PrScSi (I4/mmm)
functional: DFT (r2SCAN)
EFG V$_{zz}$ (Sc): 1.91 ×10²¹ V/m²
η$_Q$(Sc): 0.59
Sc quadrupolar coupling magnitude: 10.1 MHz
Sc NQR frequency ν$_{NQR}$ (highest line): 2.10 MHz
EFG V$_{zz}$ (Si): -0.27 ×10²¹ V/m²
η$_Q$(Si): 0.00

CaNiGeSi$_2$ (I4mm)
functional: DFT (r2SCAN)
EFG V$_{zz}$ (Si): 5.40 ×10²¹ V/m²
η$_Q$(Si): 0.15

SrLaPt$_2$In$_4$ (Amm2)
functional: DFT (r2SCAN)
EFG V$_{zz}$ (Sr): 6.49 ×10²¹ V/m²
η$_Q$(Sr): 0.82
Sr quadrupolar coupling magnitude: 47.9 MHz
Sr NQR frequency ν$_{NQR}$ (highest line): 7.52 MHz
EFG V$_{zz}$ (La): 14.1 ×10²¹ V/m²
η$_Q$(La): 0.52

LiCu$_5$F$_{12}$ (Cmmm)
functional: DFT (r2SCAN)
EFG V$_{zz}$ (Li): 0.06 ×10²¹ V/m²
η$_Q$(Li): 0.50
Li quadrupolar coupling magnitude: 0.062 MHz
Li NQR frequency ν$_{NQR}$ (highest line): 0.032 MHz

ilmenite-type zinc metagermanate
functional: DFT (r2SCAN)
EFG V$_{zz}$ (Zn): 3.50 ×10²¹ V/m²
η$_Q$(Zn): 0.00
Zn quadrupolar coupling magnitude: 10.3 MHz
Zn NQR frequency ν$_{NQR}$ (highest line): 3.10 MHz
EFG V$_{zz}$ (Ge): 1.82 ×10²¹ V/m²
η$_Q$(Ge): 0.00

Li$_4$RuH$_6$ (R$\bar{3}$c)
functional: DFT (r2SCAN)
EFG V$_{zz}$ (Ru): 1.76 ×10²¹ V/m²
η$_Q$(Ru): 0.00
Ru quadrupolar coupling magnitude: 19.6 MHz
Ru NQR frequency ν$_{NQR}$ (highest line): 5.87 MHz
EFG V$_{zz}$ (H): 0.93 ×10²¹ V/m²
η$_Q$(H): 0.09

BaPdAuIn$_2$ (P4/nmm)
functional: DFT (r2SCAN)
EFG V$_{zz}$ (Ba): 0.56 ×10²¹ V/m²
η$_Q$(Ba): 0.00
Ba quadrupolar coupling magnitude: 3.19 MHz
Ba NQR frequency ν$_{NQR}$ (highest line): 1.59 MHz
EFG V$_{zz}$ (Pd): 7.87 ×10²¹ V/m²
η$_Q$(Pd): 0.00

Sr$_4$CdZn (P4/mmm)
functional: DFT (r2SCAN)
EFG V$_{zz}$ (Cd): -0.50 ×10²¹ V/m²
η$_Q$(Cd): 0.00
EFG V$_{zz}$ (Zn): 0.35 ×10²¹ V/m²
η$_Q$(Zn): 0.00
Zn quadrupolar coupling magnitude: 1.04 MHz
Zn NQR frequency ν$_{NQR}$ (highest line): 0.312 MHz

Na$_2$NpGeO$_6$ (P4$_2$/m)
functional: r2SCAN+U
EFG V$_{zz}$ (Ge): 3.65 ×10²¹ V/m²
η$_Q$(Ge): 0.00
Ge quadrupolar coupling magnitude: 17.3 MHz
Ge NQR frequency ν$_{NQR}$ (highest line): 2.88 MHz

NaY$_2$PaSe$_6$ (R3)
functional: r2SCAN+rVV10
EFG V$_{zz}$ (Na): 0.26 ×10²¹ V/m²
η$_Q$(Na): 0.00
Na quadrupolar coupling magnitude: 0.663 MHz
Na NQR frequency ν$_{NQR}$ (highest line): 0.331 MHz
EFG V$_{zz}$ (Pa): -4.50 ×10²¹ V/m²
η$_Q$(Pa): 0.00

YAsTe (Pnma)
functional: r2SCAN+rVV10
EFG V$_{zz}$ (Te): 5.70 ×10²¹ V/m²
η$_Q$(Te): 0.31

Ca$_2$CeS$_4$ (Pbam)
functional: DFT (r2SCAN)
EFG V$_{zz}$ (Ca): 1.61 ×10²¹ V/m²
η$_Q$(Ca): 0.60
Ca quadrupolar coupling magnitude: 1.59 MHz
Ca NQR frequency ν$_{NQR}$ (highest line): 0.327 MHz
EFG V$_{zz}$ (Ce): 8.93 ×10²¹ V/m²
η$_Q$(Ce): 0.49

RuPtP (Pnma)
functional: DFT (r2SCAN)
EFG V$_{zz}$ (Ru): -3.01 ×10²¹ V/m²
η$_Q$(Ru): 0.40
Ru quadrupolar coupling magnitude: 33.4 MHz
Ru NQR frequency ν$_{NQR}$ (highest line): 9.74 MHz
EFG V$_{zz}$ (P): 3.93 ×10²¹ V/m²
η$_Q$(P): 0.90

Sc$_4$Ti$_2$C$_3$S$_3$ (C2/c)
functional: DFT (r2SCAN)
EFG V$_{zz}$ (Ti): 2.18 ×10²¹ V/m²
η$_Q$(Ti): 0.51
Ti quadrupolar coupling magnitude: 13.0 MHz
Ti NQR frequency ν$_{NQR}$ (highest line): 2.72 MHz

LiCaMgSiN$_3$ (C2/m)
functional: DFT (r2SCAN)
EFG V$_{zz}$ (Si): 3.07 ×10²¹ V/m²
η$_Q$(Si): 0.51

Ba4MgSi2N6 (Fddd)
functional: DFT (r2SCAN)
EFG V$_{zz}$ (Mg): 5.14 ×10²¹ V/m²
η$_Q$(Mg): 0.19
Mg quadrupolar coupling magnitude: 24.7 MHz
Mg NQR frequency ν$_{NQR}$ (highest line): 7.36 MHz
EFG V$_{zz}$ (Si): 3.00 ×10²¹ V/m²
η$_Q$(Si): 0.26

TlBiSnBr6 (P42nm)
functional: r2SCAN+rVV10
EFG V$_{zz}$ (Sn): -2.24 ×10²¹ V/m²
η$_Q$(Sn): 0.76

Zn$_5$Bi (P6/mmm)
functional: DFT (r2SCAN)
EFG V$_{zz}$ (Bi): -26.2 ×10²¹ V/m²
η$_Q$(Bi): 0.00
Bi quadrupolar coupling magnitude: 267 MHz
Bi NQR frequency ν$_{NQR}$ (highest line): 44.6 MHz

NaSnAsSe$_3$ (P2$_1$/m)
functional: r2SCAN+rVV10
EFG V$_{zz}$ (As): -4.05 ×10²¹ V/m²
η$_Q$(As): 0.18
As quadrupolar coupling magnitude: 30.5 MHz
As NQR frequency ν$_{NQR}$ (highest line): 15.3 MHz

C$_{18}$H$_{16}$FN (P$\bar{1}$)
functional: r2SCAN+rVV10
EFG V$_{zz}$ (N): -10.0 ×10²¹ V/m²
η$_Q$(N): 0.11
N quadrupolar coupling magnitude: 4.95 MHz
N NQR frequency ν$_{NQR}$ (highest line): 3.84 MHz
EFG V$_{zz}$ (F): 27.3 ×10²¹ V/m²
η$_Q$(F): 0.17

K$_2$ZrS$_3$ (Cmcm)
functional: r2SCAN+rVV10
EFG V$_{zz}$ (K): -1.40 ×10²¹ V/m²
η$_Q$(K): 0.56
K quadrupolar coupling magnitude: 2.04 MHz
K NQR frequency ν$_{NQR}$ (highest line): 1.07 MHz
EFG V$_{zz}$ (Zr): 3.51 ×10²¹ V/m²
η$_Q$(Zr): 0.62

Na$_4$Cd$_3$MoO$_8$ (R$\bar{3}$m)
functional: DFT (r2SCAN)
EFG V$_{zz}$ (Cd): -13.4 ×10²¹ V/m²
η$_Q$(Cd): 0.95
EFG V$_{zz}$ (Mo): -0.35 ×10²¹ V/m²
η$_Q$(Mo): 0.00
Mo quadrupolar coupling magnitude: 0.188 MHz
Mo NQR frequency ν$_{NQR}$ (highest line): 0.056 MHz

Ca$_7$SnGe$_2$N$_2$ (Cmmm)
functional: DFT (r2SCAN)
EFG V$_{zz}$ (Sn): -2.52 ×10²¹ V/m²
η$_Q$(Sn): 0.33
EFG V$_{zz}$ (Ge): -15.5 ×10²¹ V/m²
η$_Q$(Ge): 0.82
Ge quadrupolar coupling magnitude: 73.3 MHz
Ge NQR frequency ν$_{NQR}$ (highest line): 11.5 MHz

Sr$_3$AsO (Cmcm)
functional: r2SCAN+rVV10
EFG V$_{zz}$ (As): 1.36 ×10²¹ V/m²
η$_Q$(As): 0.47
As quadrupolar coupling magnitude: 10.2 MHz
As NQR frequency ν$_{NQR}$ (highest line): 5.29 MHz
EFG V$_{zz}$ (O): 1.14 ×10²¹ V/m²
η$_Q$(O): 0.36

VNi$_3$Ir (Cm)
functional: DFT (r2SCAN)
EFG V$_{zz}$ (V): 1.56 ×10²¹ V/m²
η$_Q$(V): 0.93
V quadrupolar coupling magnitude: 1.96 MHz
V NQR frequency ν$_{NQR}$ (highest line): 0.380 MHz

InGa$_8$ (I4/mmm)
functional: DFT (r2SCAN)
EFG V$_{zz}$ (In): 2.47 ×10²¹ V/m²
η$_Q$(In): 0.00
In quadrupolar coupling magnitude: 46.1 MHz
In NQR frequency ν$_{NQR}$ (highest line): 7.69 MHz

tungstic oxide (P$\bar{4}$2$_1$m)
functional: DFT (r2SCAN)
EFG V$_{zz}$ (W): 14.9 ×10²¹ V/m²
η$_Q$(W): 0.40

HfNb4S8 (P63/mmc)
functional: DFT (r2SCAN)
EFG V$_{zz}$ (Hf): -22.3 ×10²¹ V/m²
η$_Q$(Hf): 0.00
Hf quadrupolar coupling magnitude: 1814 MHz
Hf NQR frequency ν$_{NQR}$ (highest line): 389 MHz

CoNiGa$_2$ (P4/mmm)
functional: DFT (r2SCAN)
EFG V$_{zz}$ (Co): 0.06 ×10²¹ V/m²
η$_Q$(Co): 0.00
Co quadrupolar coupling magnitude: 0.619 MHz
Co NQR frequency ν$_{NQR}$ (highest line): 0.133 MHz
EFG V$_{zz}$ (Ni): -0.63 ×10²¹ V/m²
η$_Q$(Ni): 0.00

Rb$_2$Co[B$_6$O$_7$(OH)$_6$]$_2$·4H$_2$O (P$\bar{1}$)
functional: r2SCAN+U
EFG V$_{zz}$ (Rb): 2.21 ×10²¹ V/m²
η$_Q$(Rb): 0.86
Rb quadrupolar coupling magnitude: 7.13 MHz
Rb NQR frequency ν$_{NQR}$ (highest line): 3.98 MHz
EFG V$_{zz}$ (Co): -10.5 ×10²¹ V/m²
η$_Q$(Co): 0.81

La$_3$Cu$_4$Ge$_4$ (Immm)
functional: DFT (r2SCAN)
EFG V$_{zz}$ (Cu): -1.98 ×10²¹ V/m²
η$_Q$(Cu): 0.50
Cu quadrupolar coupling magnitude: 10.5 MHz
Cu NQR frequency ν$_{NQR}$ (highest line): 5.49 MHz

C$_{18}$H$_{13}$Cl$_2$NO$_3$ (P$\bar{1}$)
functional: r2SCAN+rVV10
EFG V$_{zz}$ (N): -8.15 ×10²¹ V/m²
η$_Q$(N): 0.01
N quadrupolar coupling magnitude: 4.03 MHz
N NQR frequency ν$_{NQR}$ (highest line): 3.03 MHz